Simulation summary

Within DFT (PBEsol), TaSbO₅ (space group I4mm) is found to have a unit cell volume of 257.8 Å³ and a number of formula units Z of 2.
vacancy-ordered double perovskite cesium tin(IV) iodide was studied in r2SCAN meta-GGA, where its unit cell volume (36 atoms) equals 1659 Å³ and its volume per atom equals 46.09 Å³.
Li₈TiO₆ (space group R-3) was studied in SevenNet-0 (machine-learned potential), where its unit cell volume (hexagonal axes) equals 384.2 Å³ and its number of formula units Z equals 3.
NbTiN₂ (space group P4/nmm) was studied in PET-MAD-S 1.6 (machine-learned potential), where its unit cell volume equals 81.46 Å³ and its number of atoms in the cell equals 8.
Within r²SCAN+SOC, Fr₃YLu₂S₆ (space group C2/m) is found to have a unit cell volume of 696.0 Å³ and a number of formula units Z of 2.
FeIr₂Co (space group P4/mmm) was studied in DFT (PBEsol), where its unit cell volume equals 49.29 Å³ and its number of atoms in the cell equals 4.
Na₃Cu₃P₂Se₄S₄ (space group P1) was studied in PET-OMat-S+D3(BJ) (machine-learned potential), where its unit cell volume (16 atoms) equals 338.3 Å³ and its volume per atom equals 21.14 Å³.
TaWCo₆ (space group P4/mmm) was studied in PET-OMat-S (machine-learned potential), where its unit cell volume (Z = 1) equals 94.46 Å³.
La₄N₂S₃ (space group Pnnm) was studied in DFT (PBE), where its unit cell volume equals 432.1 Å³, its number of formula units Z equals 2 and its volume per atom equals 24.00 Å³.
DyMg₂S₃ (space group P-3m1) was studied in r²SCAN+rVV10, where its unit cell volume (6 atoms) equals 111.5 Å³.
Within TM, Ba₃AsClBr₂ (space group P4/mmm) is found to have a unit cell volume of 276.3 Å³ and a number of formula units Z of 1.
FeCo₁₅Ni₄ (space group P4/mmm) was studied in PET-OMat-S (machine-learned potential), where its unit cell volume equals 217.6 Å³ and its number of formula units Z equals 1.
HfTiNbN₃ (space group P3m1) was studied in PET-OMAD-S (machine-learned potential), where its unit cell volume equals 62.50 Å³, its number of atoms in the cell equals 6 and its volume per atom equals 10.42 Å³.
CrLi₈ (space group I4/mmm) was studied in HSE06 hybrid DFT, where its unit cell volume (18 atoms) equals 353.5 Å³.
Within r2SCAN meta-GGA, IrPSe (space group Pmn2₁) is found to have a unit cell volume of 102.4 Å³ and a number of atoms in the cell of 6.
Within DFT (PBE), TaNbC₂ (space group Pmm2) is found to have a unit cell volume of 46.38 Å³ and a number of formula units Z of 1.
CdHgZnTe₃ (space group P3m1) was studied in r2SCAN meta-GGA, where its unit cell volume (12 atoms) equals 396.8 Å³.
Within r2SCAN meta-GGA, ZnPdF₄ (space group I-4) is found to have a unit cell volume (Z = 2) of 160.0 Å³.
Within r²SCAN+D3(BJ), MgPd₂Au (space group C2/m) is found to have a unit cell volume of 124.1 Å³ and a number of formula units Z of 2.
Cs₂CaVI₆ (space group Fm-3m) was studied in DFT (PBE), where its unit cell volume equals 1717 Å³ and its number of formula units Z equals 4.
Fe₆Si₂P (space group P-62m) was studied in DFT (PBE), where its unit cell volume equals 103.0 Å³, its number of formula units Z equals 1 and its volume per atom equals 11.45 Å³.
Within r²SCANh, MgBe₇Ge₈N₁₆ (space group P1) is found to have a unit cell volume (Z = 1) of 301.8 Å³.
Within r2SCAN meta-GGA, Hf₄Mn₂In₅ (space group Pbam) is found to have a unit cell volume (22 atoms) of 451.4 Å³ and a volume per atom of 20.52 Å³.
Within r2SCAN meta-GGA, Sc₄Ti₄N₇ (space group R3m) is found to have a unit cell volume (hexagonal axes) of 495.4 Å³ and a number of formula units Z of 3.